crystal, case, theory, remark, result
SbVSe4, "2D sheet, using the SbNbSe4 cell parameters", DFT-PBE, -, spin polarisation near the Fermi level 37.57 %
D019 NbCo3, "Ti_Nb center, site fraction 1/6", DFT-PBE, doubtful, spin polarisation near the Fermi level -44.31 %; net spin moment of the cell 11.31 μB; largest spin moment on one atom 0.830 μB